Simulation summary

In₄CuCoSc₂ in Amm2, #38 by r2SCAN meta-GGA -> mean Bader atomic volume of scandium 12.9 Å³, mean Bader atomic volume of cobalt 17.7 Å³, mean Bader atomic volume of copper 17.8 Å³, mean Bader atomic volume of indium 23.2 Å³